Calculated properties

[PBE] vacancy-ordered double perovskite Rb2TiCl6 (Fm-3m): conventional cell volume = 1080 Å³, number of formula units Z = 4
[optB86b-vdW] Mo4 Rh1 (R-3m): unit-cell volume (hexagonal axes) = 229.4 Å³, number of formula units Z = 3
[TM] Mo1 Nb1 P3 Ta1 (R3): cell volume (hexagonal axes, 18 atoms) = 272.1 Å³
[LDA] Al1 B3 N4 (P-6m2): unit cell volume = 83.54 Å³, number of formula units Z = 1
[N12] As1 Bi1 Ca2 Cd1 (Cmc21): conventional cell volume = 546.9 Å³, number of atoms in the cell = 20
[r2SCAN+rVV10] As3 Ba3 Nb1 O1 (Pnma): unit cell volume (32 atoms) = 1013 Å³, volume per atom = 31.65 Å³
[r2SCAN+U] Lu7 O32 Sr1 W8 (P1): volume of the conventional unit cell (Z = 1) = 576.0 Å³
[r2SCAN-L] Au1 Nb1 (P4/mmm): volume of the unit cell = 35.25 Å³, number of formula units Z = 1, volume per atom = 17.63 Å³
[PBE] Zr5Pt3 (P63/mcm): volume of the conventional unit cell (16 atoms) = 321.1 Å³
[r2SCAN] Ga3 Rh1 (P42/mnm): unit cell volume (16 atoms) = 276.5 Å³, volume per atom = 17.28 Å³
[PET-OMat-S (machine-learned potential)] Cu1 In1 Tb1 (P-62m): volume of the conventional unit cell = 191.9 Å³, number of atoms in the cell = 9
[r2SCAN] H2 Na1 Pd2 (R-3m): volume of the conventional unit cell (hexagonal axes, Z = 3) = 176.0 Å³, volume per atom = 11.73 Å³
[PET-MAD-S 1.6 (machine-learned potential)] Hf3 In1 Ti2 (Cmmm): unit cell volume = 243.6 Å³, number of formula units Z = 2
[vdW-DF2] Mo4 W1 (C2/m): volume of the conventional unit cell (10 atoms) = 168.5 Å³
[vdW-DF-cx] orthorhombic Al2W3O12: cell volume (68 atoms) = 1053 Å³
[r2SCAN] La2Mn3O9 (P-3c1): unit cell volume (28 atoms) = 318.9 Å³
[HSE06] C1 Ca1 N2 (R-3m): unit cell volume (hexagonal axes) = 175.3 Å³, number of formula units Z = 3, volume per atom = 14.61 Å³
[r2SCAN+rVV10] Ag9 Al5 Si1 (R3): volume of the conventional unit cell (hexagonal axes) = 790.5 Å³, number of atoms in the cell = 45, volume per atom = 17.57 Å³
[HISS] As1 Ga1 (I4mm): unit cell volume = 79.90 Å³, number of atoms in the cell = 4, volume per atom = 19.97 Å³
[r2SCAN] Ca3 Cu3 Ge1 (C2/m): unit-cell volume = 610.4 Å³, number of atoms in the cell = 28, volume per atom = 21.80 Å³
[PBEsol] As1 Sn3 Te2 (C2/m): conventional cell volume = 338.1 Å³, number of formula units Z = 2
[LDA] Pb2 Se1 Sr1 Te2 (Immm): volume of the unit cell = 383.5 Å³, number of atoms in the cell = 12
[PET-OMat-S (machine-learned potential)] CuPt (P-6m2): volume of the conventional unit cell = 27.91 Å³, number of atoms in the cell = 2
[AM05] Mg2 S4 Si1 (P-3m1): unit cell volume (Z = 2) = 279.1 Å³